Task: estimate the r²SCAN+D3(BJ) result for SnBr₂I₂ in C2/c (external pressure of 3 GPa).
Answer: lowest optical phonon at the zone centre (negative if imaginary) 29.43 cm⁻¹

Task: estimate the r²SCAN+D3(BJ) result for Al₂S₂ClBr in Cm.
Answer: lowest optical phonon at the zone centre (negative if imaginary) 55.45 cm⁻¹

Q: What does PBEsol give for ordered CdSe₀.₂Te₀.₈ in R3m (in the unit cell of Hg₅SeTe₄)?
A: The lowest optical phonon at the zone centre (negative if imaginary) is 21.33 cm⁻¹.

Q: What does vdW-DF-cx give for ZrCl₄ in I-42m?
A: The lowest optical phonon at the zone centre (negative if imaginary) is 60.25 cm⁻¹.